We ran DFT-r2SCAN on orthorhombic Ni1 S1 Y2 (space group No. 63) and found that its absolute value of eQV_zz/h at the sulfur nucleus is 0.922 MHz and its highest ν_NQR(S) is 0.483 MHz.

We ran r2SCAN+rVV10 on Rb2NaAsCl6 (space group I4/m) and found that its absolute value of eQV_zz/h at the sodium nucleus is 0.658 MHz, its highest ν_NQR(Na) is 0.329 MHz, its EFG V_zz (As) is 0.65 ×10²¹ V/m², its η_Q(As) is 0.00, its absolute value of eQV_zz/h at the arsenic nucleus is 4.92 MHz and its highest ν_NQR(As) is 2.46 MHz.

When Pd6GaSb2 (space group P-62m) is calculated with DFT-r2SCAN, the absolute value of eQV_zz/h at the antimony nucleus is 186 MHz and the highest ν_NQR(Sb) is 55.7 MHz.

We ran DFT-r2SCAN on tetragonal Cu1 Ge4 Pt3 Sr2 (space group No. 115) and found that its absolute value of eQV_zz/h at the copper nucleus is 6.50 MHz and its highest ν_NQR(Cu) is 3.25 MHz.

We ran DFT-r2SCAN on Zr2MnPd (space group P4/mmm) and found that its absolute value of eQV_zz/h at the manganese nucleus is 5.85 MHz, its highest ν_NQR(Mn) is 1.76 MHz, its EFG V_zz (Pd) is -3.49 ×10²¹ V/m², its η_Q(Pd) is 0.00, its absolute value of eQV_zz/h at the palladium nucleus is 55.7 MHz and its highest ν_NQR(Pd) is 16.7 MHz.

We ran DFT-r2SCAN on orthorhombic Cu1 Ga4 Ru1 Sc2 (space group No. 38) and found that its absolute value of eQV_zz/h at the copper nucleus is 19.1 MHz and its highest ν_NQR(Cu) is 9.69 MHz.

We ran DFT-r2SCAN on SrMnN3 (space group Cmcm) and found that its absolute value of eQV_zz/h at the manganese nucleus is 15.6 MHz and its highest ν_NQR(Mn) is 4.49 MHz.

When Ba2CaRe2N6 (space group C2/m) is calculated with DFT-r2SCAN, the absolute value of eQV_zz/h at the calcium nucleus is 2.46 MHz, the highest ν_NQR(Ca) is 0.521 MHz, the EFG V_zz (Re) is 41.3 ×10²¹ V/m², the η_Q(Re) is 0.34, the absolute value of eQV_zz/h at the rhenium nucleus is 1935 MHz and the highest ν_NQR(Re) is 568 MHz.

We ran DFT-r2SCAN on rhombohedral Bi1 Mg1 O6 Rh2 (space group No. 146) and found that its absolute value of eQV_zz/h at the magnesium nucleus is 4.39 MHz and its highest ν_NQR(Mg) is 1.32 MHz.

We ran DFT-r2SCAN on tetragonal Al1 Au2 Ga1 Sr1 (space group No. 129) and found that its absolute value of eQV_zz/h at the aluminum nucleus is 2.01 MHz and its highest ν_NQR(Al) is 0.604 MHz.

We ran DFT-r2SCAN on orthorhombic Hf1 Ni4 Ta1 (space group No. 74) and found that its absolute value of eQV_zz/h at the tantalum nucleus is 322 MHz and its highest ν_NQR(Ta) is 67.2 MHz.

We ran DFT-r2SCAN on Ba2Zn4InGa3 (space group P-4m2) and found that its absolute value of eQV_zz/h at the indium nucleus is 192 MHz and its highest ν_NQR(In) is 31.9 MHz.

We ran DFT-r2SCAN on orthorhombic B1 Co1 Cr1 (space group No. 62) and found that its absolute value of eQV_zz/h at the cobalt nucleus is 24.7 MHz, its highest ν_NQR(Co) is 4.92 MHz, its EFG V_zz (B) is 0.40 ×10²¹ V/m², its η_Q(B) is 0.45, its absolute value of eQV_zz/h at the boron nucleus is 0.388 MHz and its highest ν_NQR(B) is 0.200 MHz.

We ran DFT-r2SCAN on rhombohedral B6 H3 Lu1 O12 (space group No. 161) and found that its absolute value of eQV_zz/h at the hydrogen nucleus is 0.251 MHz and its highest ν_NQR(H) is 0.196 MHz.

We ran r2SCAN+rVV10 on orthorhombic Mn1 S3 Sb1 (space group No. 62) and found that its absolute value of eQV_zz/h at the antimony nucleus is 273 MHz and its highest ν_NQR(Sb) is 81.0 MHz.

When monoclinic Ba1 La1 Mn1 N4 (space group No. 11) is calculated with DFT-r2SCAN, the absolute value of eQV_zz/h at the lanthanum nucleus is 52.8 MHz, the highest ν_NQR(La) is 10.4 MHz, the EFG V_zz (Mn) is -1.87 ×10²¹ V/m², the η_Q(Mn) is 0.08, the absolute value of eQV_zz/h at the manganese nucleus is 14.9 MHz and the highest ν_NQR(Mn) is 4.46 MHz.